DFT results

Compound, Theory, Remark, Isochoric specific heat capacity from harmonic phonons at 100 K [J/g·K], Isochoric specific heat capacity from harmonic phonons at 150 K [J/g·K], Isochoric specific heat capacity from harmonic phonons at 200 K [J/g·K], Isochoric specific heat capacity from harmonic phonons at 250 K [J/g·K], Isochoric specific heat capacity from harmonic phonons at room temperature [J/g·K], Isochoric specific heat capacity from harmonic phonons at 400 K [J/g·K]
amorphous Co0.84B0.16 alloy, DFT-r2SCAN, a learned potential made the glass, 0.231, 0.321, 0.374, 0.406, 0.427, 0.450